Simulation summary

crystal; symmetry; theory; Reuss bulk modulus at 300 K by r2SCAN [GPa]
Ho4Ba3O9; No. 167; r²SCAN, Reuss's bound at 300 K; 114.5
YAl2C2; P-3m1; r²SCAN, Reuss's bound at 300 K; 151
SrCaPb2Te4; P4/mmm; r²SCAN, Reuss's bound at 300 K; 37
SrHgO2; R-3m; r²SCAN, Reuss's bound at 300 K; 54.4